Task: estimate the MACE-MPA-0 (machine-learned potential) result for Ag2ZnGa2 (P-3m1, No. 164).
Answer: cell volume 93.97 Å³ and number of atoms in the cell 5

Task: estimate the MACE-MPA-0 (machine-learned potential) result for ordered LiSe0.75S0.25 (P3m1, No. 156).
Answer: unit cell volume (8 atoms) 152.5 Å³ and volume per atom 19.06 Å³

Q: What does LDA give for LiCl3 (R-3m, No. 166)?
A: The volume of the unit cell (hexagonal axes, 12 atoms) is 247.6 Å³.

Q: What does r²SCAN give for Na3CeNp2N6 (C2/m)?
A: The unit cell volume is 360.7 Å³ and the number of atoms in the cell is 24.

Q: What does PET-OMat-S (machine-learned potential) give for AgCu5 (R32)?
A: The conventional cell volume (hexagonal axes, Z = 3) is 231.7 Å³.

Q: What does r2SCAN+D3(BJ)-ATM+SOC give for AgAuN4Te2 (P-1, No. 2)?
A: The volume of the unit cell (Z = 1) is 213.6 Å³.

Task: estimate the PBE result for FeBe3 (Pm-3m, No. 221).
Answer: conventional cell volume 34.16 Å³ and number of formula units Z 1

Q: What does r2SCAN+rVV10 give for InTe (P63/mmc, No. 194)?
A: The cell volume (Z = 4) is 287.4 Å³.

Task: estimate the r2SCAN+rVV10 result for Au3SbSe4 (P21/m).
Answer: cell volume V (Z = 2) 383.0 Å³ and volume per atom 23.94 Å³

Q: What does r2SCAN+rVV10 give for Ac5Ge3 (P63/mcm, No. 193)?
A: The unit cell volume (16 atoms) is 548.0 Å³.

Q: What does SevenNet-0 (machine-learned potential) give for CuZnO2 (P3m1, No. 156)?
A: The unit cell volume is 144.5 Å³ and the number of atoms in the cell is 12.

Task: estimate the MACE-MPA-0 (machine-learned potential) result for HfTi2WO8 (Imm2).
Answer: cell volume (Z = 2) 280.6 Å³

Q: What does HSE06 give for Ir2Pb5 (C2/c, No. 15)?
A: The unit cell volume is 680.0 Å³ and the number of formula units Z is 4.

Task: estimate the r²SCAN result for Ca5Pd2 (C2/c, No. 15).
Answer: volume of the unit cell 842.5 Å³ and number of atoms in the cell 28

Task: estimate the rVV10 result for C2H6Cl5TaTe (Cmc21, No. 36).
Answer: volume of the unit cell 1040 Å³ and number of atoms in the cell 60

Q: What does RPBE give for orthorhombic IrSi?
A: The volume of the conventional unit cell is 116.6 Å³ and the number of formula units Z is 4.

Task: estimate the PET-MAD-S 1.6 (machine-learned potential) result for YAlInN3 (P3m1, No. 156).
Answer: unit cell volume 70.53 Å³, number of formula units Z 1 and volume per atom 11.76 Å³

Task: estimate the PET-OMAD-S (machine-learned potential) result for TiWGe (P-62m, No. 189).
Answer: cell volume (Z = 3) 138.7 Å³ and volume per atom 15.41 Å³

Task: estimate the HSE06 result for Cs2I4O11 (P1).
Answer: unit cell volume 338.0 Å³, number of atoms in the cell 17 and volume per atom 19.88 Å³

Task: estimate the r²SCAN result for Ba2Ir3ZnSn4 (P-4m2, No. 115).
Answer: cell volume 238.3 Å³ and number of atoms in the cell 10

Task: estimate the PET-OMat-S (machine-learned potential) result for Ni3Cu3Sn2 (Pm, No. 6).
Answer: cell volume 108.5 Å³ and number of atoms in the cell 8

Q: What does PBEsol give for Hf15PtC8N8 (P1)?
A: The cell volume (Z = 1) is 383.0 Å³ and the volume per atom is 11.97 Å³.

Task: estimate the PW91 result for B1 PbS.
Answer: conventional cell volume 215.3 Å³ and number of formula units Z 4

Q: What does PBEsol give for GeIn2Te4 (I-4, No. 82)?
A: The unit cell volume (Z = 2) is 490.4 Å³.